trigonal LiBiMnCl$_{6}$ (space group P-31c) by r2SCAN+U+rVV10 -> electron effective mass m$_{n}$* (density of states) 2.0 m₀, CB effective density of states at room temperature 7.3e+19 cm⁻³, separation between the lowest conduction band and the next one of the same spin 0.03 eV, m$_{h}$ 7.3 m₀, hole DOS mass m$_{dh}$ 15 m₀, effective density of states at the valence band edge at room temperature 1.5e+21 cm⁻³
LiGaSi (space group F-43m) by r2SCAN -> electron effective mass m$_{n}$* (density of states) 0.97 m₀, CB effective density of states at room temperature 2.4e+19 cm⁻³, energy offset of the second conduction band from the first 0.51 eV, m$_{h}$ 0.17 m₀, hole DOS mass m$_{dh}$ 0.89 m₀, effective density of states at the valence band edge at room temperature 2.1e+19 cm⁻³
trigonal Ta$_{3}$SeI$_{3}$Br$_{4}$ (space group P3m1) by r2SCAN+rVV10 -> electron effective mass m$_{n}$* (density of states) 4.9 m₀, CB effective density of states at room temperature 2.7e+20 cm⁻³, energy offset of the second conduction band from the first 1.00 eV, m$_{h}$ 7.2 m₀, hole DOS mass m$_{dh}$ 15 m₀, effective density of states at the valence band edge at room temperature 1.4e+21 cm⁻³
triclinic Bi$_{2}$FeTiO$_{6}$ (space group P1) by r2SCAN+U -> electron effective mass m$_{n}$* (density of states) 1.0 m₀, CB effective density of states at room temperature 2.5e+19 cm⁻³, separation between the lowest conduction band and the next one of the same spin 0.09 eV, m$_{h}$ 11 m₀, hole DOS mass m$_{dh}$ 9.5 m₀, effective density of states at the valence band edge at room temperature 7.4e+20 cm⁻³
orthorhombic Sr$_{2}$GaAlTe$_{5}$ (space group Cmc2$_{1}$) by r2SCAN+rVV10 -> electron effective mass m$_{n}$* (density of states) 0.48 m₀, CB effective density of states at room temperature 8.4e+18 cm⁻³, energy offset of the second conduction band from the first 0.23 eV, m$_{h}$ 0.76 m₀, hole DOS mass m$_{dh}$ 1.1 m₀, effective density of states at the valence band edge at room temperature 3e+19 cm⁻³
monoclinic Li$_{4}$(O$_{2}$)$_{9}$ (space group P2$_{1}$/c) by r2SCAN -> electron effective mass m$_{n}$* (density of states) 6.2 m₀, CB effective density of states at room temperature 3.9e+20 cm⁻³, separation between the lowest conduction band and the next one of the same spin 0.00 eV, m$_{h}$ 8.6 m₀, hole DOS mass m$_{dh}$ 6.0 m₀, effective density of states at the valence band edge at room temperature 3.7e+20 cm⁻³
orthorhombic Pb$_{2}$NiPaS$_{5}$ (space group Cmc2$_{1}$) by r2SCAN -> electron effective mass m$_{n}$* (density of states) 5.4 m₀, CB effective density of states at room temperature 3.2e+20 cm⁻³, separation between the lowest conduction band and the next one of the same spin 0.01 eV, m$_{h}$ 6.4 m₀, hole DOS mass m$_{dh}$ 6.6 m₀, effective density of states at the valence band edge at room temperature 4.2e+20 cm⁻³
triclinic C$_{11}$H$_{9}$N$_{5}$OS (space group P-1) by r2SCAN+rVV10 -> electron effective mass m$_{n}$* (density of states) 9.0 m₀, CB effective density of states at room temperature 6.7e+20 cm⁻³, energy offset of the second conduction band from the first 0.01 eV, m$_{h}$ 7.0 m₀, hole DOS mass m$_{dh}$ 10 m₀, effective density of states at the valence band edge at room temperature 7.9e+20 cm⁻³
monoclinic BiIn$_{3}$S$_{6}$ (space group P2$_{1}$/m) by r2SCAN+rVV10 -> electron effective mass m$_{n}$* (density of states) 1.1 m₀, CB effective density of states at room temperature 2.7e+19 cm⁻³, energy offset of the second conduction band from the first 0.00 eV, m$_{h}$ 2.1 m₀, hole DOS mass m$_{dh}$ 2.9 m₀, effective density of states at the valence band edge at room temperature 1.2e+20 cm⁻³
monoclinic Ba$_{4}$PSe$_{2}$Cl (space group P2/m) by r2SCAN+rVV10 -> electron effective mass m$_{n}$* (density of states) 0.54 m₀, CB effective density of states at room temperature 1e+19 cm⁻³, energy offset of the second conduction band from the first 0.00 eV, m$_{h}$ 0.76 m₀, hole DOS mass m$_{dh}$ 1.0 m₀, effective density of states at the valence band edge at room temperature 2.6e+19 cm⁻³
monoclinic IrH$_{2}$F$_{6}$ (space group P2$_{1}$/c) by r2SCAN+rVV10 -> electron effective mass m$_{n}$* (density of states) 33 m₀, CB effective density of states at room temperature 4.8e+21 cm⁻³, separation between the lowest conduction band and the next one of the same spin 1.61 eV, hole DOS mass m$_{dh}$ 32 m₀, effective density of states at the valence band edge at room temperature 4.5e+21 cm⁻³, energy separation to the next valence band of the same spin 0.25 eV
monoclinic K$_{2}$ScCrO$_{4}$ (space group P2/m) by r2SCAN+U -> electron effective mass m$_{n}$* (density of states) 2.1 m₀, CB effective density of states at room temperature 7.4e+19 cm⁻³, separation between the lowest conduction band and the next one of the same spin 0.26 eV, m$_{h}$ 6.5 m₀, hole DOS mass m$_{dh}$ 10 m₀, effective density of states at the valence band edge at room temperature 8.2e+20 cm⁻³
tetragonal MgFe$_{3}$Cr$_{8}$O$_{16}$ (space group P-4m2) by r2SCAN+U -> electron effective mass m$_{n}$* (density of states) 0.68 m₀, CB effective density of states at room temperature 1.4e+19 cm⁻³, separation between the lowest conduction band and the next one of the same spin 0.05 eV, energy offset to the CBM of the other spin channel 0.38 eV, m$_{h}$ 11 m₀, hole DOS mass m$_{dh}$ 8.1 m₀
monoclinic Li$_{3}$Cr$_{2}$VO$_{6}$ (space group C2/m) by r2SCAN+U -> electron effective mass m$_{n}$* (density of states) 19 m₀, CB effective density of states at room temperature 2e+21 cm⁻³, separation between the lowest conduction band and the next one of the same spin 0.82 eV, m$_{h}$ 5.3 m₀, hole DOS mass m$_{dh}$ 11 m₀, effective density of states at the valence band edge at room temperature 9.8e+20 cm⁻³
orthorhombic AgScPuS$_{4}$ (space group Imma) by r2SCAN -> electron effective mass m$_{n}$* (density of states) 17 m₀, CB effective density of states at room temperature 1.8e+21 cm⁻³, separation between the lowest conduction band and the next one of the same spin 0.00 eV, m$_{h}$ 1.5 m₀, hole DOS mass m$_{dh}$ 1.8 m₀, effective density of states at the valence band edge at room temperature 6.2e+19 cm⁻³
OsC4O4Cl2 (space group P42/mnm) by r2SCAN+rVV10 -> electron effective mass m$_{n}$* (density of states) 12 m₀, CB effective density of states at room temperature 1e+21 cm⁻³, energy offset of the second conduction band from the first 0.00 eV, m$_{h}$ 4.1 m₀, hole DOS mass m$_{dh}$ 8.9 m₀, effective density of states at the valence band edge at room temperature 6.7e+20 cm⁻³